Computed values

Task: estimate the r²SCAN result for Rb3Sc(AsO4)2 (space group P-3m1).
Answer: distance to the next valence band 0.00 eV

Q: What does r2SCAN+rVV10 give for TlErSe2 (space group R-3m)?
A: The distance to the next valence band is 0.99 eV.

Q: What does r2SCAN+rVV10 give for RbKAu2S2 (space group Amm2)?
A: The distance to the next valence band is 0.78 eV.

Task: estimate the r2SCAN+rVV10 result for Cs2HgTiS4 (space group Fddd).
Answer: distance to the next valence band 0.00 eV

Q: What does r2SCAN+rVV10 give for Nd2Br3 (space group C2/m)?
A: The distance to the next valence band is 0.29 eV.

Task: estimate the r2SCAN+rVV10 result for Rb3HIBr (space group C2/m).
Answer: distance to the next valence band 0.13 eV

Q: What does r²SCAN give for SrCa3O4 (space group Pm-3m)?
A: The distance to the next valence band is 0.00 eV.

Q: What does r2SCAN+rVV10 give for antifluorite K2Se?
A: The distance to the next valence band is 0.00 eV.

Q: What does r2SCAN+rVV10 give for C10H6Cl4O2P2 (space group P21)?
A: The distance to the next valence band is 0.00 eV.

Q: What does r²SCAN give for BaVF7 (space group P21/m)?
A: The distance to the next valence band is 0.00 eV.

Q: What does r2SCAN+rVV10 give for C2H4N6O (space group Pnn2)?
A: The distance to the next valence band is 0.00 eV.

Q: What does r2SCAN+rVV10 give for SrAc2S4 (space group I-42d)?
A: The distance to the next valence band is 0.00 eV.

Task: estimate the r2SCAN+rVV10 result for KCa2Br5 (space group Immm).
Answer: distance to the next valence band 0.09 eV

Q: What does r2SCAN+rVV10 give for Rb2NaNbTe4 (space group I-42m)?
A: The distance to the next valence band is 0.00 eV.

Task: estimate the r2SCAN+rVV10 result for Cs2CuAuBr2Cl4 (space group I4/mmm).
Answer: distance to the next valence band 0.65 eV

Q: What does r²SCAN give for MgZn2CrN4 (space group Pmn21)?
A: The distance to the next valence band is 0.44 eV.

Task: estimate the r²SCAN result for Fr4PdSi2O7 (space group P-1).
Answer: distance to the next valence band 0.12 eV

Task: estimate the r2SCAN+rVV10 result for Pb3O(BO3)F (space group Pbcm).
Answer: distance to the next valence band 0.00 eV

Q: What does r²SCAN give for TaMnIrGa (space group F-43m)?
A: The distance to the next valence band is 0.00 eV.

Q: What does r²SCAN give for Y3CuSiS7 (space group P63)?
A: The distance to the next valence band is 0.00 eV.

Task: estimate the r²SCAN result for LiAc(SO4)2 (space group P-3m1).
Answer: distance to the next valence band 0.06 eV

Task: estimate the r2SCAN+rVV10 result for CsY(SeO3)Cl2 (space group P21/c).
Answer: distance to the next valence band 0.00 eV

Q: What does r²SCAN give for AuSbOSe (space group P21)?
A: The distance to the next valence band is 0.45 eV.

Q: What does r2SCAN+rVV10 give for C10H20O2 (space group P21)?
A: The distance to the next valence band is 0.00 eV.

Task: estimate the r2SCAN+rVV10 result for C8H12O4 (space group P-1).
Answer: distance to the next valence band 0.08 eV

Task: estimate the r2SCAN+rVV10 result for RbAgCdTe2 (space group I-4m2).
Answer: distance to the next valence band 0.00 eV

Q: What does r²SCAN give for alpha-BaZn2P2?
A: The distance to the next valence band is 0.04 eV.

Task: estimate the r2SCAN+rVV10 result for CsNaSr2Cl6 (space group R3).
Answer: distance to the next valence band 0.00 eV

Task: estimate the r²SCAN result for CsLiSeO4 (space group P31c).
Answer: distance to the next valence band 0.00 eV

Q: What does r²SCAN give for KTl3(SeO3)2 (space group P-3m1)?
A: The distance to the next valence band is 0.00 eV.

Q: What does r2SCAN+U give for In2TiF6 (space group P-3m1)?
A: The distance to the next valence band is 0.51 eV.

Q: What does r²SCAN give for Cs2PbHgO4 (space group C2)?
A: The distance to the next valence band is 0.18 eV.